| crystal | space group | case | theory | remark | result |
|---|---|---|---|---|---|
| cobalt chromium fluoride CoCrF₆ | P1̄, no. 2 | - | r²SCAN+U | - | average volume per atom 11.6 Å³/atom |
| P₂SSe₂ | C2/m, no. 12 | at 0.5 GPa | mTASK | doubtful | electron band mass 0.32 mₑ |
| Ti₄Si₃GeSe₄ | I4̄2m, no. 121 | on the lattice of Ti4Si3GeTe4 | DFT-PBEsol | doubtful: differences from other cells or methods may come from unequal k-meshes, smearings or other settings; without LO-TO splitting | top zone-centre optical mode 361 cm^-1 |
| Sr5LaIn6 | Cmmm | - | DFT (r2SCAN) | - | mean atoms-in-molecules (AIM) charge on Sr 1.28 e; mean atoms-in-molecules (AIM) charge on La 1.24 e; mean atoms-in-molecules (AIM) charge on In -1.27 e |
| Ba₆Ag₂Zn intermetallic | Fmmm, no. 69 | - | r²SCAN+rVV10 | metallic, and in good metals electrons carry most of the heat | ratio of bulk to shear moduli (K/G) 1.75; longitudinal wave speed cL 2.47 km/s; transverse sound velocity 1.40 km/s; average elastic wave velocity vm 1.56 km/s; Debye temperature 133 K; minimum lattice contribution to the thermal conductivity 0.24 W/m·K |
| YAg(100)/tetragonal BaTiO₃(100) stack | - | - | r²SCAN+rVV10 | this method failed a lab check: work of separation | work of separation W_sep 3.02 J/m^2 |
| CsTl2TmCl6 | R3 | - | r²SCAN+rVV10 | - | formation enthalpy -2.03 eV/atom |
| SrZr₄(AsO₄)₆ | R3̄, no. 148 | n-type conduction | HSE06 + spin-orbit coupling | - | 900 K Seebeck coefficient when doped to 1e+18 carriers per cubic centimeter -775 μV/K; 900 K Seebeck coefficient when doped to 1e+19 carriers per cubic centimeter -576 μV/K; 900 K Seebeck coefficient when doped to 1e+20 carriers per cubic centimeter -378 μV/K; 900 K Seebeck coefficient when doped to 1e+21 carriers per cubic centimeter -182 μV/K |
| calcium nickel silicide CaNi₂Si | Pmmn, no. 59 | - | DFT (r2SCAN) | - | bulk modulus 82 GPa |
| lutetium oxide Lu₂O₃ | R3̄c, no. 167 | at 300 K | DFT (r2SCAN) | - | median free path ℓ of the phonons that carry heat 140 nm; median group velocity vg of the heat carriers 2.6 km/s; median relaxation time τ of the heat carriers 46 ps |
| VMoAs4 | Cm | - | DFT (r2SCAN) | - | d ln M/d ln V 3.26; bulk modulus 134 GPa |
| ZnSnAsP | I212121 | Li on Zn's site | DD-RSH-CAM | - | trap level Et − Ev (0/−1) 0.02 eV; trap depth Ec − Et (0/−1) 1.19 eV |
| Ag₂CdGeS₄ | I4̄2m, no. 121 | at 300 K | DFT (r2SCAN) | - | frequency ω at which the normalized cumulative κL reaches 50% 29 cm^-1; frequency ω at which the normalized cumulative κL reaches 90% 131 cm^-1 |
| bismuth palladium oxide Bi₂Pd₃O₈ | C2/m, no. 12 | - | DFT (r2SCAN) | - | principal component of the electric field gradient at the bismuth site -7.67 ×10²¹ V/m²; Bi-site field-gradient asymmetry parameter 0.49; abs(CQ) for Bi 78.3 MHz; highest zero-field quadrupole resonance frequency of the Bi nuclei 12.8 MHz |
| Lu₃B₅O₁₂ | Pmna, no. 53 | substitutional praseodymium impurity at the lutetium site, site 4e at 0.13 0 0, in the growth that favours it most | r²SCAN with HSE06 band edges | further charges may be stable | defect formation energy at the valence band maximum (q = 0) 0.81 eV |
| AgBC₄N₄ | P4̄3m, no. 215 | +0.75% uniaxial strain along [111] | DFT (LDA) | - | strain-induced change in total energy 0.043 meV/atom; uniaxial stress σ (positive in tension) 0.100 GPa |